Computed values

| compound | symmetry | theory | remark | result |
|---|---|---|---|---|
| Be<sub>3</sub>Mn<sub>5</sub>Si<sub>7</sub> | Fmm2 | r²SCAN | - | unit-cell volume 625.8 Å³; number of formula units Z 4 |
| cristobalite-like germanium diselenide | I-42d | r²SCAN | - | cell volume 337.6 Å³; number of formula units Z 4; volume per atom 28.13 Å³ |
| Co<sub>2</sub>IrSi<sub>3</sub> | P4/mmm | r2SCAN-L | - | unit cell volume (6 atoms) 68.80 Å³; volume per atom 11.47 Å³ |
| As<sub>2</sub>CsCu<sub>2</sub>Ni<sub>2</sub> | R-3m | r²SCAN | - | unit cell volume (hexagonal axes, 21 atoms) 391.4 Å³ |
| chalcopyrite silver aluminum sulfide | - | HSE06 | doubtful: two programs disagree under PBEsol | cell volume V 341.7 Å³; number of atoms in the cell 16; volume per atom 21.36 Å³ |
| C<sub>2</sub>WZr<sub>2</sub> | P4/mbm | HSE12s | - | unit cell volume (Z = 2) 127.7 Å³ |
| SSeSn | Imma | r²SCAN | - | cell volume (24 atoms) 610.8 Å³ |
| IrNiPt<sub>2</sub>Ru<sub>3</sub> | Pnma | r²SCAN | - | unit cell volume (Z = 4) 387.0 Å³; volume per atom 13.82 Å³ |
| chalcopyrite ZnSiP2 | I-42d | r²SCAN | - | volume of the conventional unit cell (16 atoms) 302.6 Å³; volume per atom 18.91 Å³ |
| ZnIn2S4 | C2 | r²SCAN | - | unit cell volume 338.3 Å³; number of formula units Z 2 |
| Y2ZrIr3 | P4/mmm | r²SCAN | - | volume of the unit cell (Z = 1) 115.8 Å³ |
| δ-NOTa | - | LDA | - | cell volume V 153.0 Å³; number of formula units Z 4 |
| AuGa<sub>3</sub>Y<sub>3</sub>Zn<sub>2</sub> | P-62m | BEEF-vdW | - | conventional cell volume (Z = 1) 185.7 Å³ |
| Sr2LaN2 | R-3m | PBEsol | - | volume of the unit cell (hexagonal axes) 363.4 Å³; number of formula units Z 3 |
| Ti6AlSn | P4/mmm | BEEF-vdW | - | unit cell volume 138.3 Å³; number of atoms in the cell 8 |
| AgSr<sub>5</sub>Zn<sub>4</sub> | P4/mmm | PBEsol | - | unit cell volume 280.4 Å³; number of atoms in the cell 10 |